ThRa2O4 (space group #55)
functional: r2SCAN meta-GGA
hole effective mass along c: 3.3 m_e
hole mass along the a-axis: 4.1 m_e
effective mass of holes in the b direction: 10 m_e

ErCdGa (space group P-62m)
functional: r2SCAN meta-GGA
elastic constant C11: 149 GPa
elastic constant C12: 38.4 GPa
elastic constant C13: 49.0 GPa
elastic constant C33: 135 GPa
elastic constant C44: 66.7 GPa

ZrAc2Rb2S6 (space group #12)
functional: r2SCAN+rVV10
⟨q_Bader⟩(Rb): 0.82 e
⟨q_Bader⟩(Ac): 2.06 e
⟨q_Bader⟩(Zr): 2.24 e
⟨q_Bader⟩(S): -1.33 e

Ru4Pt5Rh (space group #123)
functional: HISS
remark: doubtful
DOS within ~0.2 eV of EF: 0.978 states/eV per atom

MnCoP2O7 (space group #1)
functional: r2SCAN+U
net magnetic moment μ: 0.00 μB/atom

Rb3K2BaBr6 (space group C2/m)
functional: r2SCAN+rVV10
real part of the relative permittivity at 633 nm: 1.5
ε″(633 nm): 0.35

M'-type thulium tantalate, (010) slab, terminated by 2 O, with Tm beneath, from the bulk band edges
functional: HSE06 hybrid DFT
remark: 4f levels left out
surface ionization potential: 8.84 eV

Al5GaP3As3 (space group #25)
functional: DFT (PBEsol)
reciprocal of the direction-averaged inverse hole effective mass: 0.334 m_e
G_Hill: 43.32 GPa
Young's modulus (Voigt–Reuss–Hill average): 109.9 GPa
ν_VRH: 0.268
empirically estimated Vickers hardness: 6.541 GPa

Zr4NiS8 (space group #12)
functional: r2SCAN meta-GGA
mean Ni Bader volume: 11.1 Å³
mean Zr Bader volume: 12.5 Å³
mean S Bader volume: 25.5 Å³

GdCeSi2Br2 (space group #156)
functional: r2SCAN+rVV10
net magnetic moment μ: 0.99 μB/atom

YHo5N6 (space group #12)
functional: r2SCAN meta-GGA
⟨q_Bader⟩(Ho): 1.90 e
⟨q_Bader⟩(Y): 1.97 e
⟨q_Bader⟩(N): -1.91 e

AuSc (space group #63)
functional: r2SCAN meta-GGA
volume-specific absorption cross-section σ_abs/V of a small sphere in H₂O (400–700 nm): 24 μm²/μm³
volume-specific absorption cross-section σ_abs/V of a small sphere in H₂O (700–1350 nm): 5.0 μm²/μm³

F-43m CdTe(110)/Fm-3m CdF2(110)
functional: r2SCAN+rVV10
ideal work of separation: 0.575 J/m2
shortest interatomic distance across the interface: 2.19 Å
interface dipole (ID): 0.505 eV

MnOAt2 (space group #12)
functional: r2SCAN+U+rVV10
charge-current spin polarization Pj: 2 %

Ir6TaSc (space group #123)
functional: r2SCAN meta-GGA
reflectance at 450 nm: 58 %
reflectance at 550 nm: 51 %
reflectance at 633 nm: 51 %
reflectance at 650 nm: 50 %

beta-NaFeO2-type cadmium germanium nitride, N on the Cd site
functional: r2SCAN with HSE06 band edges
unpaired electron count at charge +3: 0.00
unpaired electron count at charge +2: 1
unpaired electron count at charge +1: 0.00
unpaired electron count at charge 0: 1